Computed values

Compound	Space group	Case	observed	Method	E_vac − EF [eV]
TaN	P-62m	(10-10) surface, 7.6 Å film	TaN (phase not stated): work function = 4.3 eV (film, approximate, gate metal)	DFT-PBE	4.3
Ca2PtAu	Fm-3m, no. 225	(111) facet	-	DFT-r2SCAN	3.0